Simulation summary

formula & symmetry & theory & remark & result \\
\hline
cubic antiperovskite Sr$_{3}$PbO & - & PBE+D3(BJ) & - & unit cell volume (5 atoms) 135.8 Å³ \\
orthorhombic K$_{4}$SiGeSb$_{4}$ & No. 23 & r²SCAN & - & unit cell volume 736.1 Å³; number of atoms in the cell 20; volume per atom 36.81 Å³ \\
tetragonal Hf$_{3}$Si & No. 86 & r²SCAN & - & unit cell volume (32 atoms) 633.3 Å³ \\
rhombohedral AlRe$_{3}$ & No. 166 & MACE-MPA-0 (machine-learned potential) & - & unit cell volume (hexagonal axes, Z = 3) 174.8 Å³ \\
rhombohedral In$_{4}$Al$_{3}$GaAs$_{4}$Sb$_{4}$ & No. 160 & PET-MAD-S 1.6 (machine-learned potential) & - & unit cell volume (hexagonal axes) 1384 Å³; number of atoms in the cell 48 \\
monoclinic SrLaMgTaO$_{6}$ & No. 7 & r²SCAN & - & unit cell volume 254.0 Å³; number of formula units Z 2 \\
tetragonal Ni$_{15}$Cu$_{4}$Ga & No. 123 & r²SCAN & - & unit cell volume (Z = 1) 215.4 Å³ \\
SrAuO2 & R-3m & HSE03 & doubtful: the cell isn't fully relaxed & unit cell volume (hexagonal axes) 240.6 Å³; number of atoms in the cell 12; volume per atom 20.05 Å³ \\